Calculated properties

## HgMn3O7 (space group R-3, rhombohedral)
r2SCAN+U results
modulus of the Mn atomic spin moment with SO coupling: 2.60 μB
total spin magnetization with SOC: 9.00 μB per formula unit

## Cl6CsTl2V (space group R-3, rhombohedral)
r2SCAN+U+rVV10 results
modulus of the V atomic spin moment with SO coupling: 1.76 μB
total spin magnetization with SOC: 2.00 μB per formula unit